{"formula": "Cs2TeSe4", "sg": "C2/m", "xc": "r²SCAN+rVV10", "elastic shear modulus [GPa]": 9.6, "modulus of elasticity [GPa]": 24.6, "Poisson ratio (ν)": 0.28, "density [g/cm^3]": 4.79, "K [GPa]": 17.5, "universal anisotropic index": 0.97}
{"formula": "IrTb6Br10", "sg": "P-1", "xc": "r²SCAN+rVV10", "elastic shear modulus [GPa]": 13.4, "modulus of elasticity [GPa]": 33.5, "Poisson ratio (ν)": 0.25, "density [g/cm^3]": 6.13, "K [GPa]": 21.6, "universal anisotropic index": 1.3}
{"formula": "AgReF6", "sg": "R-3", "xc": "DFT (r2SCAN)", "elastic shear modulus [GPa]": 5, "modulus of elasticity [GPa]": 13}
{"formula": "Au3Cu3Pt2", "sg": "Immm", "xc": "DFT (r2SCAN)", "elastic shear modulus [GPa]": 40.3, "modulus of elasticity [GPa]": 112, "Poisson ratio (ν)": 0.40, "density [g/cm^3]": 16.4, "K [GPa]": 179, "universal anisotropic index": 1.4}
{"formula": "orthorhombic NiGe", "sg": "Pnma", "xc": "DFT (r2SCAN)", "elastic shear modulus [GPa]": 70, "modulus of elasticity [GPa]": 182}
{"formula": "IrCo8Zr3", "sg": "R3m", "xc": "DFT (r2SCAN)", "elastic shear modulus [GPa]": 60.8, "modulus of elasticity [GPa]": 164, "Poisson ratio (ν)": 0.35, "density [g/cm^3]": 9.63, "K [GPa]": 182, "universal anisotropic index": 0.24}
{"formula": "SbF3", "sg": "Pnma", "xc": "r²SCAN+rVV10", "elastic shear modulus [GPa]": 13.2, "modulus of elasticity [GPa]": 33.0, "Poisson ratio (ν)": 0.25, "density [g/cm^3]": 4.87, "K [GPa]": 20.7, "universal anisotropic index": 0.39, "lab value": "SbF3 (Ama2): density = 4.38 g/cm³"}
{"formula": "Li3Y13O10N6", "sg": "R3m", "xc": "DFT (r2SCAN)", "elastic shear modulus [GPa]": 60, "modulus of elasticity [GPa]": 155}
{"formula": "Pd2BaF6", "sg": "I4/mmm", "xc": "DFT (r2SCAN)", "elastic shear modulus [GPa]": 23.4, "modulus of elasticity [GPa]": 63.6, "Poisson ratio (ν)": 0.36, "density [g/cm^3]": 5.37, "K [GPa]": 75.7, "universal anisotropic index": 2.3}
{"formula": "InBi3S6", "sg": "R3m", "xc": "r²SCAN+rVV10", "elastic shear modulus [GPa]": 16.5, "modulus of elasticity [GPa]": 43.0, "Poisson ratio (ν)": 0.30, "density [g/cm^3]": 6.16, "K [GPa]": 30.9, "universal anisotropic index": 0.86}
{"formula": "Sc7Se8", "sg": "Fm-3m", "xc": "DFT (r2SCAN)", "elastic shear modulus [GPa]": 50, "modulus of elasticity [GPa]": 124}
{"formula": "C15 LaNi2", "sg": "Fd-3m", "xc": "DFT (r2SCAN)", "elastic shear modulus [GPa]": 30.2, "modulus of elasticity [GPa]": 83.1, "Poisson ratio (ν)": 0.37, "density [g/cm^3]": 8.71, "K [GPa]": 110, "universal anisotropic index": 0.08}
{"formula": "Ga4Ir3RhLa2", "sg": "P-4m2", "xc": "DFT (r2SCAN)", "elastic shear modulus [GPa]": 38.5, "modulus of elasticity [GPa]": 106, "Poisson ratio (ν)": 0.37, "density [g/cm^3]": 10.9, "K [GPa]": 140, "universal anisotropic index": 0.07}
{"formula": "WAlCN", "sg": "P63mc", "xc": "DFT (r2SCAN)", "elastic shear modulus [GPa]": 240, "modulus of elasticity [GPa]": 577}
{"formula": "SnMg2I6", "sg": "R3m", "xc": "r²SCAN+rVV10", "elastic shear modulus [GPa]": 9, "modulus of elasticity [GPa]": 23}
{"formula": "Be2Cs2S3", "sg": "C2/c", "xc": "r²SCAN+rVV10", "elastic shear modulus [GPa]": 7.5, "modulus of elasticity [GPa]": 20.0, "Poisson ratio (ν)": 0.33, "density [g/cm^3]": 3.15, "K [GPa]": 19.1, "universal anisotropic index": 3.4}
{"formula": "RbHSO4", "sg": "P2_1/c", "xc": "DFT (r2SCAN)", "elastic shear modulus [GPa]": 8.2, "modulus of elasticity [GPa]": 21.6, "Poisson ratio (ν)": 0.32, "density [g/cm^3]": 2.95, "K [GPa]": 17.4, "universal anisotropic index": 4.1, "lab value": "density = 2.892 g/cm³ (289 K)"}
{"formula": "Y3Mg4S8", "sg": "C2/m", "xc": "DFT (r2SCAN)", "elastic shear modulus [GPa]": 46.5, "modulus of elasticity [GPa]": 116, "Poisson ratio (ν)": 0.25, "density [g/cm^3]": 3.30, "K [GPa]": 76.7, "universal anisotropic index": 0.35}
{"formula": "Co5ZrB2", "sg": "Immm", "xc": "DFT (r2SCAN)", "elastic shear modulus [GPa]": 98.0, "modulus of elasticity [GPa]": 255, "Poisson ratio (ν)": 0.30, "density [g/cm^3]": 7.98, "K [GPa]": 210, "universal anisotropic index": 2.1}
{"formula": "In5PtLa", "sg": "P4/mmm", "xc": "DFT (r2SCAN)", "elastic shear modulus [GPa]": 34.7, "modulus of elasticity [GPa]": 89.6, "Poisson ratio (ν)": 0.29, "density [g/cm^3]": 8.74, "K [GPa]": 71.0, "universal anisotropic index": 0.13}
{"formula": "Al6Ba5", "sg": "P-6m2", "xc": "DFT (r2SCAN)", "elastic shear modulus [GPa]": 17.7, "modulus of elasticity [GPa]": 44.0, "Poisson ratio (ν)": 0.24, "density [g/cm^3]": 3.92, "K [GPa]": 28.6, "universal anisotropic index": 0.12}
{"formula": "Ca2Au7Zn", "sg": "P-4m2", "xc": "DFT (r2SCAN)", "elastic shear modulus [GPa]": 9.7, "modulus of elasticity [GPa]": 28.1, "Poisson ratio (ν)": 0.45, "density [g/cm^3]": 12.2, "K [GPa]": 90.6, "universal anisotropic index": 9.1}
{"formula": "GaPdRhMn", "sg": "I-4m2", "xc": "DFT (r2SCAN)", "elastic shear modulus [GPa]": 71.8, "modulus of elasticity [GPa]": 190, "Poisson ratio (ν)": 0.32, "density [g/cm^3]": 9.85, "K [GPa]": 178, "universal anisotropic index": 0.92}
{"formula": "MoWO6", "sg": "Fm-3m", "xc": "r²SCAN+U", "elastic shear modulus [GPa]": 128, "modulus of elasticity [GPa]": 325}
{"formula": "ZnBa3O4", "sg": "R-3c", "xc": "r²SCAN+rVV10", "elastic shear modulus [GPa]": 36, "modulus of elasticity [GPa]": 94}
{"formula": "GaRu2LaC", "sg": "Cmcm", "xc": "DFT (r2SCAN)", "elastic shear modulus [GPa]": 54.7, "modulus of elasticity [GPa]": 146, "Poisson ratio (ν)": 0.34, "density [g/cm^3]": 8.39, "K [GPa]": 149, "universal anisotropic index": 0.45}
{"formula": "InAuHf", "sg": "F-43m", "xc": "DFT (r2SCAN)", "elastic shear modulus [GPa]": 59.8, "modulus of elasticity [GPa]": 155, "Poisson ratio (ν)": 0.29, "density [g/cm^3]": 12.3, "K [GPa]": 125, "universal anisotropic index": 0.24}
{"formula": "Si", "sg": "P2_1/m", "xc": "DFT (r2SCAN)", "elastic shear modulus [GPa]": 62.8, "modulus of elasticity [GPa]": 153, "Poisson ratio (ν)": 0.22, "density [g/cm^3]": 2.25, "K [GPa]": 92.0, "universal anisotropic index": 0.22, "lab value": "Si (Fd-3m): shear modulus = 66.7 GPa (298 K, Voigt-Reuss-Hill average), Young's modulus = 162 GPa, Poisson's ratio = 0.28 (298 K); Si (diamond, Fd-3m): density = 2.329 g/cm³ (300 K); Si (phase not stated): bulk modulus = 97.8 GPa (isothermal, zero pressure)"}
{"formula": "Lu3CuO6", "sg": "P-1", "xc": "DFT (r2SCAN)", "elastic shear modulus [GPa]": 75.7, "modulus of elasticity [GPa]": 197, "Poisson ratio (ν)": 0.30, "density [g/cm^3]": 9.33, "K [GPa]": 164, "universal anisotropic index": 0.78}
{"formula": "AgPtY", "sg": "Cmcm", "xc": "DFT (r2SCAN)", "elastic shear modulus [GPa]": 34.4, "modulus of elasticity [GPa]": 93.5, "Poisson ratio (ν)": 0.36, "density [g/cm^3]": 10.6, "K [GPa]": 109, "universal anisotropic index": 0.61}
{"formula": "Zn3NiSr2Ge4", "sg": "P-4m2", "xc": "DFT (r2SCAN)", "elastic shear modulus [GPa]": 33.1, "modulus of elasticity [GPa]": 86.0, "Poisson ratio (ν)": 0.30, "density [g/cm^3]": 6.15, "K [GPa]": 70.6, "universal anisotropic index": 0.07}
{"formula": "Ir3RuLa2As4", "sg": "P-4m2", "xc": "DFT (r2SCAN)", "elastic shear modulus [GPa]": 70.3, "modulus of elasticity [GPa]": 184, "Poisson ratio (ν)": 0.31, "density [g/cm^3]": 11.2, "K [GPa]": 162, "universal anisotropic index": 0.04}